[DFT (r2SCAN)] CaCuZn (Pnma): Re εr at 633 nm wavelength = -11, dielectric loss factor ε″ at 633 nm wavelength = 17
[DFT (r2SCAN)] Al2Co2MnRh2Ti (P-4m2): Re εr at 633 nm wavelength = 14, dielectric loss factor ε″ at 633 nm wavelength = 25